Within r²SCAN-L, Ag3 Cu1 P4 Se4 in Pm, #6 (remark: doubtful: it includes the strain energy of another functional's geometry) is found to have an energy of mixing from CuPSe and AgPSe in the Pnma structure of 8.385 meV/atom.